Calculations on 1T-NbTe2 [P-3m1] (no spin) with r2SCAN+rVV10 yield an E_f of -0.51 eV per atom. Calculations on HgAs₂O₆ [#162] with r2SCAN+rVV10 yield an electron effective mass of 0.23 m0. With r2SCAN meta-GGA, we obtain for Sb₅Te₄ [#12] a cell volume per atom of 33.9 Å^3/atom. Calculations on LiBaNbO₄ [#173] with DFT (PBE) yield a magnetization M of 0.00 μB per atom.